- BaSr₂Te₃ in No. 164, at T = 600 K: r²SCAN+rVV10 median mean free path of heat carriers 13 nm, thermal-conductivity-weighted median phonon group velocity 1.7 km/s, median lifetime of heat-carrying phonons 6.8 ps
- AgCdInS₃ in No. 8, at T = 300 K: r²SCAN+rVV10 median mean free path of heat carriers 8.5 nm, thermal-conductivity-weighted median phonon group velocity 1.6 km/s, median lifetime of heat-carrying phonons 6.0 ps
- Tm2SiO5 in P21/c, at 600 K: DFT (r2SCAN) median mean free path of heat carriers 16 nm, thermal-conductivity-weighted median phonon group velocity 2.7 km/s, median lifetime of heat-carrying phonons 5.1 ps
- NbPtGa in F-43m, at 600 K: DFT (r2SCAN) median mean free path of heat carriers 38 nm, thermal-conductivity-weighted median phonon group velocity 2.4 km/s, median lifetime of heat-carrying phonons 12 ps
- NbPt3 in Pmmn, at 300 K: DFT (r2SCAN) median mean free path of heat carriers 16 nm, thermal-conductivity-weighted median phonon group velocity 2.0 km/s, median lifetime of heat-carrying phonons 7.9 ps
- Zr₂TiO₆ in No. 136, at T = 300 K: DFT (r2SCAN) median mean free path of heat carriers 5.5 nm, thermal-conductivity-weighted median phonon group velocity 3.8 km/s, median lifetime of heat-carrying phonons 1.5 ps
- GdPS in Pnma, at 300 K: DFT (r2SCAN) median mean free path of heat carriers 38 nm, thermal-conductivity-weighted median phonon group velocity 2.5 km/s, median lifetime of heat-carrying phonons 15 ps
- stannic sulfide (SnS₂) in No. 166, at T = 300 K: r²SCAN+rVV10 median mean free path of heat carriers 52 nm, thermal-conductivity-weighted median phonon group velocity 3.0 km/s, median lifetime of heat-carrying phonons 15 ps
- CoMnCrO₄ in No. 91, at T = 600 K: r²SCAN+U median mean free path of heat carriers 39 nm, thermal-conductivity-weighted median phonon group velocity 4.0 km/s, median lifetime of heat-carrying phonons 8.9 ps
- V₂Si₂O₇ in No. 227, at T = 300 K: r²SCAN+U median mean free path of heat carriers 2.8 nm, thermal-conductivity-weighted median phonon group velocity 4.5 km/s, median lifetime of heat-carrying phonons 0.98 ps
- IrS2 in Pnma, at 300 K: DFT (r2SCAN) median mean free path of heat carriers 120 nm, thermal-conductivity-weighted median phonon group velocity 2.7 km/s, median lifetime of heat-carrying phonons 40 ps
- PbFCl-type calcium hydride bromide, at T = 300 K: r²SCAN+rVV10 median mean free path of heat carriers 17 nm, thermal-conductivity-weighted median phonon group velocity 2.5 km/s, median lifetime of heat-carrying phonons 6.6 ps